{"formula": "Ga2PaCl8", "sg": "C2/m", "xc": "r2SCAN+rVV10", "unit-cell volume [Å³]": 608.7, "number of formula units Z": 2}
{"formula": "TiAuZn₂", "sg": "P4/mmm, tetragonal", "xc": "MACE-MPA-0 (machine-learned potential)", "unit-cell volume [Å³]": 63.99, "number of formula units Z": 1}
{"formula": "W₃Pt", "sg": "Pm3̄n, cubic", "xc": "SevenNet-0 (machine-learned potential)", "unit-cell volume (Z = 2) [Å³]": 128.3}
{"formula": "AgHf₄Te₈", "sg": "F4̄3m, cubic", "xc": "r2SCAN+rVV10", "unit-cell volume [Å³]": 1595, "number of atoms in the cell": 52}